First-principles data

Task: estimate the r²SCAN + spin-orbit coupling result for SnCd2SiAs4 (#82) (remark: The undoped crystal's own electrons and holes change the coefficient by 10 μV/K or more up to 10¹⁸ per cm³ at 600 K and up to 10¹⁹ at 900 K, and the second set's often at heavier doping and lower temperature too. Those values hang on the gap, and on giving electrons and holes the same relaxation time. r2SCAN usually makes a gap too narrow. HSE06 gives these bands a gap of 0.89 eV).
Answer: intrinsic Seebeck coefficient along the a axis at 300 K -725 μV K⁻¹, intrinsic Seebeck coefficient along the a axis at 600 K -344 μV K⁻¹, intrinsic Seebeck coefficient along the a axis at 900 K -223 μV K⁻¹, c-axis Seebeck coefficient αc (undoped, T = 300 K) -655 μV K⁻¹, c-axis Seebeck coefficient αc (undoped, T = 600 K) -319 μV K⁻¹ and c-axis Seebeck coefficient αc (undoped, T = 900 K) -200 μV K⁻¹

Task: estimate the r2SCAN meta-GGA result for Sn2Ag2Sc2La (#166).
Answer: bare intraband plasma frequency ħω_p 2.50 eV, minimum unscreened plasma energy over polarizations 2.37 eV, lowest bulk plasmon energy 12.52 eV, solar absorptivity of the opaque material 53 %, luminous transmittance of a 10 nm thick film 24 % and hyperbolic bandwidth 0.00 eV

Task: estimate the r2SCAN meta-GGA result for BaSiN2 (Cmce).
Answer: average longitudinal optical (LO) phonon energy 52 meV

Task: estimate the r2SCAN meta-GGA result for MgIrIn (P42/mmc).
Answer: unscreened plasma frequency 6.16 eV, square root of the mean-square Fermi velocity 9.88 ×10⁵ m/s, product of resistivity and mean free path 13.1 ×10⁻¹⁶ Ω m², smallest intraband plasma frequency 4.49 eV, maximum plasma frequency 6.84 eV and ρ0λ along the best axis 10.8 ×10⁻¹⁶ Ω m²

Q: What does r²SCAN+rVV10 with HSE06 band edges give for a bilayer with tungsten disulfide on top of molybdenum ditelluride (remark: this method failed a lab check: barrier for holes)?
A: The Ev(bottom layer) - Ev(top layer) is 0.738 eV.

Task: estimate the r²SCAN+rVV10 result for the hexagonal zirconium(10-10)/zircon-type thorium silicate (110) interface (remark: this method failed a lab check: work of separation).
Answer: work of separation 1.88 J/m2

Task: estimate the r²SCAN+rVV10 result for the (101) surface of PrPd2Sn4 (Cmcm).
Answer: workfunction 4.19 eV

Q: What does r²SCAN+U+rVV10 give for Al2MnI8 (#12)?
A: The size of the spin moment per manganese atom with spin-orbit interaction included is 4.62 μB.

Task: estimate the HSE06 hybrid DFT result for RhRuScGe (#216).
Answer: calculated band-gap energy 0.00 eV

Task: estimate the r²SCAN+rVV10 result for Cu2HgSiTe3S (Cm) (at 300 K).
Answer: lattice heat conductivity 1.2 W m⁻¹ K⁻¹, κL (isotopically pure) 1.2 W m⁻¹ K⁻¹, κph with boundary scattering for 100 nm grains 0.85 W m⁻¹ K⁻¹, phonon thermal diffusivity Dph 0.79 mm²/s, volumetric heat capacity at constant volume 1.54 MJ/(m³ K) and Cv-weighted anharmonic phonon linewidth as % of frequency 3.7

Q: What does r2SCAN meta-GGA give for crystalline Mo3Zn on amorphous ZrO2 with 4.5 O/nm² between them (remark: a learned potential made the glass; this method failed its lab check)?
A: The WF_eff is 4.299 eV.

Q: What does r²SCAN+D3(BJ) give for CuMgO2 (#107) (remark: doubtful)?
A: The volume per atom is 12.8 Å³/atom.

Task: estimate the r2SCAN meta-GGA result for CaSeO4 (calcium selenate) (#88) (at T = 600 K).
Answer: phonon frequency below which 50% of the heat is carried 89 cm^-1 and phonon frequency below which 90% of the heat is carried 218 cm^-1

Task: estimate the PBEsol+DMFT result for Ag4Mo (#139).
Answer: largest long-lived d-shell local moment in the paramagnetic state 0.278 μB, instantaneous d-shell moment (maximum over sites) 1.856 μB and ratio of the quasiparticle effective mass to the band mass 1.147

Q: What does HSE06 hybrid DFT give for Sb on La's site in amorphous La2O3 (mean over sites) (remark: this method missed its lab check; a learned potential made the glass)?
A: The vertical CTL (-1 → 0) vs. VBM is 2.20 eV and the E_CBM − ε_vert(-1→0) is 2.56 eV.

Task: estimate the PET-OMat-S (machine-learned potential) result for AsS (arsenic monosulfide) (#36) (at p = 4.5 GPa) (remark: doubtful: it includes the strain energy of another functional's geometry).
Answer: H − H(C2/c) 146.6 meV per atom